MnSbTe3 (space group Pnma) by hybrid DFT (HSE06) => calculated band gap in one spin channel 1.47 eV
CoVSe2 (space group P-4m2) by hybrid DFT (HSE06) => calculated band gap in one spin channel 2.24 eV
KHg(SO4)2 (space group P-3) by hybrid DFT (HSE06) => calculated band gap in one spin channel 5.17 eV
monoclinic Ca₂FeIrO₆ (space group C2/m, monoclinic) by hybrid DFT (HSE06) => calculated band gap in one spin channel 4.41 eV
trigonal Ac₃MnN₈Re₂ (space group P3̄m1, trigonal) by hybrid DFT (HSE06) => calculated band gap in one spin channel 2.64 eV
CaFeO3 (space group Imma) by hybrid DFT (HSE06) => calculated band gap in one spin channel 2.20 eV